DFT results

Crystal	Symmetry	Theory	Polar optical phonon (POP) fraction of intrinsic electron scattering at 600 K [%]	AMSET n-type PF_best/PF_worst at 600 K and the optimal doping for the best axis	Maximum n-type power factor along the best axis at 600 K (AMSET) [μW/(cm K²)]	σ (AMSET, ne = 10¹⁹ cm⁻³, T = 600 K) [S/cm]	AMSET carrier mobility at an n-type doping level of 10¹⁹ cm⁻³ and T = 600 K [cm²/Vs]
BaCuScS3	Cmcm	AMSET without the carriers' screening of phonons (r2SCAN's bands fitted to HSE06's, with spin-orbit coupling)	100	4.1	7.4	15	10
RbBiO2	C2/c	AMSET without the carriers' screening of phonons (r2SCAN's bands fitted to HSE06's, with spin-orbit coupling)	97	1.4	2.2	7	5